Calculated properties

At the PBEsol level, the Pt electrode on +0%-strained BaZrO<sub>3</sub> with BO<sub>2</sub> termination shows a dead layer of 0.343 Å of SiO₂ and a work of separation of 2.03 J/m².